Computed values

r2SCAN+rVV10 gives Li3MgBeAl7Sb4Te8 (space group P1) a volume of the conventional unit cell (24 atoms) of 698.6 Å³. SevenNet-0 (machine-learned potential) gives Y5Si3 (space group P63/mcm) a cell volume V (Z = 2) of 395.8 Å³ and a volume per atom of 24.74 Å³. DFT (LDA) predicts that GeBiSbSe4 (space group I-4m2) has a unit-cell volume of 362.1 Å³ and a number of atoms in the cell of 14. MS-PBEl predicts that CrRu3 (space group Pm-3m) has a volume of the conventional unit cell of 52.22 Å³ and a number of formula units Z of 1. DFT-PBE gives MgCuO2 (space group R-3m) a cell volume (hexagonal axes, 12 atoms) of 116.5 Å³. PET-MAD-S 1.6 (machine-learned potential) predicts that Sr3WO6 (space group C2/m) has a cell volume V of 296.7 Å³, a number of formula units Z of 2 and a volume per atom of 14.84 Å³. DFT-r2SCAN gives MoP (space group Pnma) a volume of the conventional unit cell (Z = 4) of 116.2 Å³. DFT-PBEsol gives HgZnSeTe (space group R3m) a unit-cell volume (hexagonal axes) of 679.9 Å³, a number of formula units Z of 6 and a volume per atom of 28.33 Å³. DFT-PBE predicts that ZnIn2SiO6 (space group P-6m2) has a cell volume V (10 atoms) of 121.1 Å³. HSE06+D3(BJ) gives In2IBr (space group P-1) (remark: doubtful: it relaxed to a cell whose proportions differ from the given one's by over 8%) a conventional cell volume of 299.0 Å³, a number of formula units Z of 2 and a volume per atom of 37.38 Å³. DFT-HSE06 predicts that TiTaN3 (space group P2_1/c) has a unit cell volume (40 atoms) of 380.0 Å³. PET-OMat-S (machine-learned potential) predicts that Mn3N (space group P-6m2) has a volume of the conventional unit cell of 37.09 Å³ and a number of formula units Z of 1. DFT-r2SCAN gives B2 MgAg a conventional cell volume of 35.94 Å³ and a number of formula units Z of 1. DFT-HSE06 gives Zr3NbAl2C2 (space group P3m1) a conventional cell volume (Z = 1) of 131.2 Å³. DFT-PBEsol predicts that CaRhSi (space group P4/nmm) has a cell volume of 114.7 Å³ and a number of atoms in the cell of 6. DFT-PBEsol gives WCuAl (space group Fmmm) a volume of the unit cell of 337.5 Å³, a number of formula units Z of 8 and a volume per atom of 14.06 Å³. DFT-r2SCAN predicts that CsCu4S3 (space group P4/mmm) has a cell volume (8 atoms) of 151.0 Å³. DFT-r2SCAN gives Ba5SrLa2In8 (space group I4/mmm) a unit cell volume of 1153 Å³, a number of formula units Z of 2 and a volume per atom of 36.04 Å³. DFT-r2SCAN gives LuFeCoGe2 (space group I-4m2) a cell volume of 158.8 Å³ and a number of formula units Z of 2. DFT-r2SCAN gives Hg8Cd2SeS5Te4 (space group Cm) a volume of the unit cell of 1101 Å³ and a number of formula units Z of 2. DFT (LDA) gives MgSiPAs (space group R3m) a cell volume V (hexagonal axes) of 262.6 Å³, a number of formula units Z of 3 and a volume per atom of 21.88 Å³. DFT (LDA) predicts that CoNi3Si2 (space group P2_1/m) has a volume of the conventional unit cell of 123.7 Å³, a number of formula units Z of 2 and a volume per atom of 10.31 Å³. r2SCAN-L predicts that Ti3Zr (space group P-6m2) has a unit-cell volume of 75.33 Å³ and a number of formula units Z of 1. DFT-PBEsol gives PbB2SnO6 (space group R-3) a cell volume (hexagonal axes) of 362.6 Å³ and a number of atoms in the cell of 30. GFN1-xTB (tight binding) gives GaB4N3P2 (space group R3m) a unit cell volume (hexagonal axes) of 289.1 Å³ and a number of atoms in the cell of 30. DFT (LDA) gives Na2TlAsSe4 (space group I-42m) a volume of the conventional unit cell of 427.1 Å³, a number of atoms in the cell of 16 and a volume per atom of 26.69 Å³. DFT-r2SCAN gives elpasolite Cs2KInF6 a volume of the unit cell (40 atoms) of 793.6 Å³. DFT-r2SCAN gives TcAs (space group Pnma) a unit cell volume of 122.2 Å³, a number of formula units Z of 4 and a volume per atom of 15.27 Å³. r2SCAN+D3(BJ) gives HfZrTiVTe8 (space group Cm) a unit-cell volume of 681.4 Å³ and a number of formula units Z of 2. DFT-r2SCAN predicts that Li5NiN3 (space group Cm) has a conventional cell volume (Z = 2) of 170.8 Å³. DFT-r2SCAN gives Sc4TiGe2Nb2N10 (space group P-3m1) a conventional cell volume of 212.4 Å³ and a number of formula units Z of 1. PET-MAD-S 1.6 (machine-learned potential) predicts that La2AgAuO4 (space group P-1) has a conventional cell volume (8 atoms) of 146.2 Å³.